Simulation summary

orthorhombic sodium barium gadolinium silicide (Na<sub>4</sub>BaGdSi<sub>8</sub>) in Ima2, No. 46 by PBE+U -> cell volume V (56 atoms) 1358 Å³
MoO3 in Pm by r2SCAN+rVV10 -> unit cell volume (20 atoms) 270.0 Å³
monoclinic Rb<sub>2</sub>Cd<sub>2</sub>SeS<sub>2</sub> in C2/m, No. 12 by r2SCAN+rVV10 -> cell volume 421.8 Å³, number of formula units Z 2
cubic vanadium indium fluoride (VInF<sub>3</sub>) in Pm-3m, No. 221 by WC -> conventional cell volume 70.80 Å³, number of atoms in the cell 5, volume per atom 14.16 Å³
rhombohedral strontium zirconate in R-3, No. 148 by rigid-ion Morse (force field) -> volume of the unit cell (hexagonal axes) 463.3 Å³, number of formula units Z 6
rhombohedral sodium lutetium sulfide in R-3m, No. 166 by PBEsol -> unit cell volume (hexagonal axes) 254.4 Å³, number of formula units Z 3
monoclinic MnOF<sub>2</sub> in P2<sub>1</sub>/c, No. 14 by SevenNet-0 (machine-learned potential) -> unit cell volume 229.1 Å³, number of atoms in the cell 16
orthorhombic Cu<sub>2</sub>SiSe<sub>3</sub> in Imm2, No. 44 by r2SCAN+D3(BJ)+SOC -> unit-cell volume 244.1 Å³, number of atoms in the cell 12
hexagonal scandium tin nitride (Sc<sub>3</sub>SnN<sub>2</sub>) in P6<sub>3</sub>/mmc, No. 194 by r2SCAN+D3(BJ) -> volume of the unit cell 177.3 Å³, number of atoms in the cell 12
monoclinic thallium yttrium fluoride (TlY<sub>2</sub>F<sub>7</sub>) in P2<sub>1</sub>/m, No. 11 by PBE -> unit cell volume (Z = 2) 296.6 Å³
tetragonal titanium indium nitride (Ti<sub>6</sub>In<sub>2</sub>N) in P4/mmm, No. 123 by PBEsol -> conventional cell volume 141.0 Å³, number of atoms in the cell 9
cubic cesium auride in Pm-3m, No. 221 by PBEsol -> volume of the conventional unit cell (2 atoms) 71.48 Å³, volume per atom 35.74 Å³
monoclinic Fe<sub>2</sub>Pt<sub>2</sub>Cu<sub>5</sub>Ni intermetallic in Pm, No. 6 by MACE-MPA-0 (machine-learned potential) -> volume of the conventional unit cell (Z = 1) 129.8 Å³, volume per atom 12.98 Å³
monoclinic palladium iridium platinum germanide (Pd<sub>3</sub>IrPt<sub>2</sub>Ge<sub>3</sub>) in Pm, No. 6 by PBEsol -> cell volume (Z = 1) 135.4 Å³
ThCr2B6 in Immm by r²SCAN -> cell volume V 169.7 Å³, number of formula units Z 2, volume per atom 9.430 Å³
tetragonal Sc<sub>2</sub>O<sub>2</sub>Se in I4/mmm, No. 139 by MACE-MPA-0 (machine-learned potential) -> volume of the conventional unit cell (Z = 2) 149.0 Å³, volume per atom 14.90 Å³
rhombohedral BaSrCdMoO<sub>6</sub> in R-3, No. 148 by r2SCAN+rVV10 -> unit cell volume (hexagonal axes, Z = 6) 835.2 Å³, volume per atom 13.92 Å³
monoclinic Zn<sub>8</sub>SeS<sub>3</sub>Te<sub>4</sub> in C2, No. 5 by PET-OMat-S (machine-learned potential) -> unit cell volume 799.4 Å³, number of atoms in the cell 32
tetragonal cesium silver titanium sulfide (Cs<sub>2</sub>Ag<sub>2</sub>TiS<sub>4</sub>) in P4<sub>2</sub>/mcm, No. 132 by r2SCAN-L -> unit-cell volume (18 atoms) 506.9 Å³, volume per atom 28.16 Å³
monoclinic Si<sub>4</sub>C<sub>3</sub>Ge in Cm, No. 8 by PBEsol -> unit cell volume 199.2 Å³, number of atoms in the cell 16
tetragonal sodium zinc tin sulfide (Na<sub>2</sub>ZnSnS<sub>4</sub>) in I-42m, No. 121 by PBEsol -> unit cell volume (Z = 2) 391.8 Å³, volume per atom 24.49 Å³
Y₂Mn₂FeCoGe₄ in C222 by r2SCAN+rVV10 -> unit cell volume 338.4 Å³, number of formula units Z 2
rhombohedral thallium antimony telluride in R3m, No. 160 by BLYP -> unit cell volume (hexagonal axes) 475.4 Å³, number of atoms in the cell 12
rhombohedral BaCuSn<sub>2</sub> intermetallic in R-3m, No. 166 by r²SCAN -> conventional cell volume (hexagonal axes, Z = 3) 336.6 Å³
monoclinic hafnium silicate in C2/m, No. 12 by r²SCAN -> unit cell volume (Z = 4) 267.4 Å³, volume per atom 11.14 Å³
monoclinic niobium molybdenum oxide (Nb<sub>2</sub>Mo<sub>3</sub>O<sub>14</sub>) in Cm, No. 8 by r2SCAN+U -> volume of the conventional unit cell (38 atoms) 534.7 Å³, volume per atom 14.07 Å³
orthorhombic Ce<sub>2</sub>AsO<sub>2</sub> in Pnma, No. 62 by r²SCAN -> unit cell volume (Z = 4) 370.0 Å³
monoclinic lanthanum scandium arsenide (La<sub>5</sub>ScAs<sub>6</sub>) in C2/m, No. 12 by PET-OMAD-S (machine-learned potential) -> cell volume 658.9 Å³, number of formula units Z 2
delafossite copper indium oxide by PBEsol -> volume of the conventional unit cell (hexagonal axes) 163.8 Å³, number of formula units Z 3, volume per atom 13.65 Å³
tetragonal Sc<sub>4</sub>AsPSb<sub>2</sub> in P4/mmm, No. 123 by MACE-MPA-0 (machine-learned potential) -> unit cell volume (8 atoms) 182.4 Å³
rhombohedral InGeTe<sub>2</sub> in R-3m, No. 166 by SCAN -> conventional cell volume (hexagonal axes) 335.4 Å³, number of atoms in the cell 12, volume per atom 27.95 Å³
cubic rubidium palladium chromium fluoride (RbPdCrF<sub>6</sub>) in F-43m, No. 216 by r2SCAN+U -> unit cell volume (Z = 4) 549.0 Å³